Calculated properties

At the r²SCAN level, Si–Al–Sr–Y–O glass (15.7 at.% Si, 11.9 at.% Al, 7.3 at.% Sr, 3.4 at.% Y and 61.7 at.% O) (remark: a learned potential made the glass) shows a calculated energy gap including band tails of 4.442 eV.